r2SCAN meta-GGA predicts that cubic Ti$_7$MoN$_8$ (P$\bar{4}$3m, No. 215) has an elastic shear modulus of 180 GPa and a tensile modulus of 450 GPa. r2SCAN meta-GGA predicts that YNi2Zn3 (P6/mmm) has an elastic shear modulus of 54.7 GPa, a tensile modulus of 142 GPa, a Poisson's coefficient ν of 0.30, a density of 7.41 g/cm^3, an inverse volume compressibility of 119 GPa and a universal anisotropy index A^U of 0.05. r2SCANh, of the electrons alone, at long wavelengths predicts that tetragonal HgZn$_5$Si$_6$As$_{12}$ (I$\bar{4}$, No. 82) has a refr. index of 3.274 and a n$_{max}$ − n$_{min}$ of 0.009. r2SCAN meta-GGA predicts that the inner-shell 2p electrons of Co atoms in B2 FeCo (reference: CoTe2, in space group 164) has a Fermi-referenced E$_B$ of 779.06 eV, a BE shift of 1.00 eV, an initial-state contribution to the binding energy shift of 1.08 eV and a relaxation contribution to the binding energy shift of -0.08 eV. r2SCAN meta-GGA predicts that monoclinic Na$_2$Se$_5$ (C2/m, No. 12) has an enthalpy of formation of -0.55 eV/atom. r2SCAN meta-GGA gives SrScRhS4 (P21/c) a density of 4.33 g/cm^3, a formation energy ΔE$_{cp}$ relative to the most competing phases of 75 meV/atom and a cohesive energy E$_c$ of 4.95 eV/atom. a dielectric-dependent hybrid + spin-orbit coupling predicts that the BaHf$_{0.75}$Ge$_{0.25}$O$_3$/LaAl$_{0.5}$Y$_{0.5}$O$_3$ heterojunction on a (001) BaHf$_{0.75}$Ge$_{0.25}$O$_3$ substrate (remark: this method failed a lab check: barrier for electrons) has a conduction-band offset (LaAl$_{0.5}$Y$_{0.5}$O$_3$ minus BaHf$_{0.75}$Ge$_{0.25}$O$_3$) of 1.064 eV. r2SCAN meta-GGA predicts that cubic NbWCr$_2$ (Fm$\bar{3}$m, No. 225) has a density of 11.21 g/cm^3, an average nearest-neighbor distance of 2.636 Å, a unit-cell edge length a of 6.087 Å and a ⟨d⟩ from the Nb site to its 8 NNs of 2.636 Å.